Calculated properties

When Ca2Ir2GaSi (P4mm) is calculated with DFT-LDA, the conventional cell volume (6 atoms) is 115.8 Å³ and the volume per atom is 19.30 Å³.
When CoPdFe (Imm2) is calculated with GGA-PBEsol, the conventional cell volume (Z = 2) is 73.75 Å³.
We ran r²SCAN on SbP$_2$O$_7$ (P2$_1$/c) and found that its conventional cell volume is 1065 Å³ and its number of formula units Z is 8.
When SnReS3Te (P3m1) is calculated with PBE+D3(BJ), the conventional cell volume (6 atoms) is 129.9 Å³ and the volume per atom is 21.65 Å³.
We ran r²SCAN on KSb$_4$F$_{13}$ (I$\bar{4}$) and found that its conventional cell volume (36 atoms) is 581.0 Å³ and its volume per atom is 16.14 Å³.
We ran r²SCAN+D4 on SiH$_2$S (P2$_1$/c) and found that its conventional cell volume (16 atoms) is 240.2 Å³.
We ran DFT-LDA on ZrSSe (P$\bar{3}$m1) and found that its conventional cell volume (Z = 2) is 134.4 Å³.
When Cs2KMoBrCl5 (I4mm) is calculated with HSE, the conventional cell volume is 668.6 Å³ and the number of atoms in the cell is 20.